First-principles data

| Formula | Symmetry | System | experimental value | Method | Remark | Result |
|---|---|---|---|---|---|---|
| cubic Ag4Al | P2_13, #198 | - | - | DFT-r2SCAN | - | Ag 4d projected DOS at the Fermi level (states/eV per Ag atom) 0.041; Al 3p projected DOS at the Fermi level (states/eV per Al atom) 0.49 |
| monoclinic YAg2F6 | C2/m, #12 | - | - | r2SCAN + spin-orbit coupling | - | magnetic polarization J (spin only) 0.08 T |
| cubic NbCoGe | F-43m, #216 | - | - | DFT-r2SCAN | - | maximum phonon frequency 349 cm^-1; frequency of the uppermost LO branch as q → 0 349 cm^-1; DOS-weighted average phonon frequency ω_av 220 cm^-1; Debye temperature Θ_D based on the mean phonon frequency ⟨ω⟩ 422 K; maximum phonon gap 0 cm^-1; vibrational energy at 0 K 40.9 meV atom⁻¹ |
| monoclinic SrGeP2O8 | C2/m, #12 | -0.5% uniaxial strain along [010] | - | DFT-r2SCAN | without LO-TO splitting | highest-frequency Γ mode without LO–TO splitting 1210 cm^-1 |
| orthorhombic SrRhGe2 | Cmcm, #63 | - | - | DFT-r2SCAN | - | ρλ along the worst axis 28.6 ×10⁻¹⁶ Ω m² |
| tetragonal Ni9AlSn2 | P4/mmm, #123 | - | - | DFT-r2SCAN | - | principal EFG component V_zz at the Al site -0.08 ×10²¹ V/m²; asymmetry parameter η of the Al EFG tensor 0.00; unsigned quadrupole coupling constant (QCC) of Al 0.269 MHz; highest ν_NQR(Al) 0.081 MHz; principal EFG component V_zz at the Sn site 1.70 ×10²¹ V/m²; asymmetry parameter η of the Sn EFG tensor 0.00 |
| tetragonal cesium thallium trichloride (CsTlCl3) | I4/m, #87 | - | CsTlCl3 (perovskite): optical gap = 2.5 eV (approximate) | DFT-HSE06 | - | theoretical E_g^dir 2.38 eV; theoretical band gap with SOC 1.77 eV; theoretical minimum vertical band gap in the presence of SOC 2.37 eV |
| tetragonal CaZn2SSe2 | I-4m2, #119 | - | - | DD-r2SCANH | - | theoretical bandgap 3.12 eV |